r²SCAN run on Mg6SeTe5 (R3) finished: unit cell volume (hexagonal axes) = 1167 Å³, number of formula units Z = 3
r²SCAN run on Ga2ZnRh3 (P4/mmm) finished: unit cell volume (6 atoms) = 80.46 Å³